Computed values

crystal & symmetry & functional & result \\
\hline
MoIrO$_{5}$ & Amm2, orthorhombic & PBEsol+DMFT & Sommerfeld constant 4.550 mJ/(mol K²) \\
Cu$_{3}$LaSi$_{2}$ & C2/m, monoclinic & r2SCAN & energy above the ground-state hull 53 meV/atom; cohesive energy per atom 4.62 eV/atom; DOS at E$_{F}$ 0.31 per eV per atom; bare electronic specific heat coefficient γ 4.44 mJ/(mol K²); mass per unit volume 6.53 g/cm³ \\
InCe$_{3}$Tl$_{3}$S$_{8}$ & R$\bar{3}$m, rhombohedral & r2SCAN+rVV10 & energy above the ground-state hull 72 meV/atom; cohesive energy per atom 4.60 eV/atom; DOS at E$_{F}$ 0.98 per eV per atom; bare electronic specific heat coefficient γ 34.8 mJ/(mol K²); mass per unit volume 5.48 g/cm³; spin-orbit-corrected formation energy per atom -1.412 eV/atom \\
MgTe & F-43m & first-order quasi-harmonic phonons in HSE06 (with r2SCAN's k-mesh correction) & coefficient of linear thermal expansion α$_{L}$ at 300 K, averaged over directions (HSE06 hybrid functional) 5.8 10⁻⁶/K; linear expansion coefficient α averaged over 300–1000 K with the HSE06 hybrid functional 6.4 10⁻⁶/K; HSE06 Grüneisen parameter γ at 300 K 0.55; rate of pressure rise with temperature at constant volume (HSE06, 300 K) 0.64 MPa/K; HSE06 bulk modulus (Reuss average) at 300 K 36.2 GPa; specific heat at constant pressure at 300 K calculated with HSE06 47.0 J/(mol K) \\